Computed values

When Sc5Pt4Sn (space group P4/mmm) is calculated with r²SCAN, the E_hull is 55 meV/atom, the cohesive energy per atom is 5.77 eV atom⁻¹, the DOS at EF is 0.56 per eV per atom, the γ_band is 13.1 mJ/(mol K²), the ρ_calc is 9.94 g/cm³ and the DFT+SOC formation energy is -1.137 eV atom⁻¹.

We ran r²SCAN on Mg2RuSi (space group P63/mmc, hexagonal) and found that its E_hull is 45 meV/atom, its cohesive energy per atom is 3.94 eV atom⁻¹, its DOS at EF is 0.60 per eV per atom, its γ_band is 5.68 mJ/(mol K²) and its ρ_calc is 4.38 g/cm³.

We ran r²SCAN on BaNb2F11 (space group Ibam) and found that its E_hull is 51 meV/atom, its cohesive energy per atom is 5.28 eV atom⁻¹, its DOS at EF is 0.09 per eV per atom, its γ_band is 2.9 mJ/(mol K²) and its ρ_calc is 3.74 g/cm³.

When Zr4CAs2N (space group P-3m1, trigonal) is calculated with r²SCAN, the E_hull is 92 meV/atom, the cohesive energy per atom is 6.45 eV atom⁻¹, the DOS at EF is 0.37 per eV per atom, the γ_band is 6.96 mJ/(mol K²) and the ρ_calc is 6.94 g/cm³.

We ran r²SCAN on TaRhSi (space group Pnma, orthorhombic) and found that its E_hull is 0.0 meV/atom, its cohesive energy per atom is 6.91 eV atom⁻¹, its DOS at EF is 0.17 per eV per atom, its γ_band is 1.20 mJ/(mol K²), its ρ_calc is 11.92 g/cm³ and its DFT+SOC formation energy is -0.888 eV atom⁻¹.

When ScFeOs (space group Imma, orthorhombic) is calculated with r²SCAN, the E_hull is 0.0 meV/atom, the cohesive energy per atom is 5.97 eV atom⁻¹, the DOS at EF is 0.46 per eV per atom, the γ_band is 3.24 mJ/(mol K²), the ρ_calc is 10.27 g/cm³ and the DFT+SOC formation energy is -0.375 eV atom⁻¹.

We ran r²SCAN on Ca2Pd2Zn3 (space group C2/m, monoclinic) and found that its E_hull is 12 meV/atom, its cohesive energy per atom is 2.97 eV atom⁻¹, its DOS at EF is 0.44 per eV per atom, its γ_band is 7.28 mJ/(mol K²) and its ρ_calc is 5.92 g/cm³.

When LaMgPd4Sb2 (space group R-3m, rhombohedral) is calculated with r²SCAN, the E_hull is 80 meV/atom, the cohesive energy per atom is 4.17 eV atom⁻¹, the DOS at EF is 0.38 per eV per atom, the γ_band is 7.12 mJ/(mol K²), the ρ_calc is 8.75 g/cm³ and the DFT+SOC formation energy is -0.770 eV atom⁻¹.

When Ba2CuZn7 (space group P-4m2, tetragonal) is calculated with r²SCAN, the E_hull is 71 meV/atom, the cohesive energy per atom is 1.99 eV atom⁻¹, the DOS at EF is 0.55 per eV per atom, the γ_band is 13.0 mJ/(mol K²) and the ρ_calc is 6.11 g/cm³.

We ran r²SCAN on Y3AuAl3Ge2 (space group P-62m) and found that its E_hull is 3 meV/atom, its cohesive energy per atom is 4.61 eV atom⁻¹, its DOS at EF is 0.47 per eV per atom, its γ_band is 9.90 mJ/(mol K²), its ρ_calc is 6.28 g/cm³ and its DFT+SOC formation energy is -0.804 eV atom⁻¹.

We ran r²SCAN on Ca2Pd4Sn3As (space group P-4m2, tetragonal) and found that its E_hull is 108 meV/atom, its cohesive energy per atom is 4.00 eV atom⁻¹, its DOS at EF is 0.46 per eV per atom, its γ_band is 10.8 mJ/(mol K²), its ρ_calc is 7.15 g/cm³ and its DFT+SOC formation energy is -0.676 eV atom⁻¹.

When Mn2As (space group Pm, monoclinic) is calculated with r²SCAN, the E_hull is 40 meV/atom, the cohesive energy per atom is 3.43 eV atom⁻¹, the DOS at EF is 0.49 per eV per atom, the γ_band is 3.48 mJ/(mol K²) and the ρ_calc is 6.68 g/cm³.